Simulation summary

r2SCAN meta-GGA gives Pd9AuIn2 (P4/mmm) a states at Fermi level with spin-orbit coupling of 0.72 per eV per atom.
r2SCAN meta-GGA predicts that Mg<sub>4</sub>P<sub>6</sub>ON<sub>12</sub> (I-43m) has a largest shear thickness coupling k2 of 0.6 %, a largest clamped film e31f of 0.20 C/m² and a largest harvesting figure of 0.61 GPa.